CaLa2Te4 (I-42d, tetragonal) by r2SCAN+rVV10 → quadrupole coupling size (La) 26.7 MHz, highest NQR line (La) 5.71 MHz, field gradient Vzz (Te) -4.91 ×10²¹ V/m², field gradient's asymmetry (Te) 0.19
CaRh5Sb2 (Immm, orthorhombic) by DFT (r2SCAN) → quadrupole coupling size (Sb) 165 MHz, highest NQR line (Sb) 46.1 MHz
K2TiP2 (Ibam, orthorhombic) by r2SCAN+rVV10 → quadrupole coupling size (Ti) 30.7 MHz, highest NQR line (Ti) 6.57 MHz, field gradient Vzz (P) 4.00 ×10²¹ V/m², field gradient's asymmetry (P) 0.26
LaYZn2As2O2 (P4mm, tetragonal) by DFT (r2SCAN) → quadrupole coupling size (O) 0.741 MHz, highest NQR line (O) 0.221 MHz
LaZnGe (P-6m2, hexagonal) by DFT (r2SCAN) → quadrupole coupling size (Zn) 5.68 MHz, highest NQR line (Zn) 1.70 MHz, field gradient Vzz (Ge) -3.36 ×10²¹ V/m², field gradient's asymmetry (Ge) 0.00, quadrupole coupling size (Ge) 15.9 MHz, highest NQR line (Ge) 2.66 MHz
BaNb(BO3)2 (R-3, rhombohedral) by DFT (r2SCAN) → quadrupole coupling size (Nb) 111 MHz, highest NQR line (Nb) 18.5 MHz, field gradient Vzz (B) 2.59 ×10²¹ V/m², field gradient's asymmetry (B) 0.01, quadrupole coupling size (B) 2.55 MHz, highest NQR line (B) 1.27 MHz
BaNi2F6 (P-31m, trigonal) by r2SCAN+U → quadrupole coupling size (Ni) 1.82 MHz, highest NQR line (Ni) 0.910 MHz, field gradient Vzz (F) -5.65 ×10²¹ V/m², field gradient's asymmetry (F) 0.56
SrMg2Cu2 (I4/mmm, tetragonal) by DFT (r2SCAN) → quadrupole coupling size (Mg) 0.908 MHz, highest NQR line (Mg) 0.272 MHz, field gradient Vzz (Cu) -2.57 ×10²¹ V/m², field gradient's asymmetry (Cu) 0.00, quadrupole coupling size (Cu) 13.7 MHz, highest NQR line (Cu) 6.83 MHz
PaSc2Co2 (Immm, orthorhombic) by DFT (r2SCAN) → quadrupole coupling size (Co) 46.7 MHz, highest NQR line (Co) 9.00 MHz
LiTcO4·3H2O (P63mc, hexagonal) by r2SCAN+rVV10 → quadrupole coupling size (Tc) 2.15 MHz, highest NQR line (Tc) 0.359 MHz, field gradient Vzz (H) 3.80 ×10²¹ V/m², field gradient's asymmetry (H) 0.12, quadrupole coupling size (H) 0.262 MHz, highest NQR line (H) 0.205 MHz
Cu5ZnGa2 (I4/mmm) by DFT (r2SCAN) → quadrupole coupling size (Ga) 5.83 MHz, highest NQR line (Ga) 3.25 MHz
Zr3Ir2AuAl3 (P-62m) by DFT (r2SCAN) → quadrupole coupling size (Al) 7.03 MHz, highest NQR line (Al) 1.92 MHz